Computed values

When In3AlP4 in No. 215 is calculated with DFT (r2SCAN), the volume of the unit cell is 194.4 Å³, the number of formula units Z is 1 and the volume per atom is 24.30 Å³.